DFT results

Ni0.875Sn0.125O (space group Fm-3m), random alloy by r2SCAN+U -> E_f -1.09 eV atom⁻¹
Na2EuSiO4 (space group #121) by DFT (r2SCAN) -> E_f -2.63 eV atom⁻¹
Ba2GeSb4S10 (space group P42/mbc), 121Sb Mössbauer spectrum by r2SCAN+rVV10 -> mean isomer shift δ with respect to InSb -5.23 mm/s
fluorite-type CuAl2 (space group #225) by DFT (r2SCAN) -> ratio of absorption cross-section to particle volume for a small sphere suspended in water at wavelengths of 400 to 700 nm 13 μm²/μm³, ratio of absorption cross-section to particle volume for a small sphere suspended in water at wavelengths of 700 to 1350 nm 5.0 μm²/μm³